First-principles data

When a S-on-Ga antisite defect (S<sub>Ga</sub>) in YGaS<sub>3</sub> in Ama2 is calculated with r2SCAN+rVV10 with HSE06 band edges (remark: further charges may be stable), the transition level above valence band (+3/+1) is 0.63 eV, the transition level below conduction band (+3/+1) is 2.21 eV, the transition level above valence band (+1/0) is 0.74 eV, the transition level below conduction band (+1/0) is 2.10 eV, the transition level above valence band (0/-1) is 1.08 eV and the transition level below conduction band (0/-1) is 1.76 eV.
When Rb4H2ClF in P2/m is calculated with r2SCAN+rVV10, the formation energy is -1.40 eV/atom.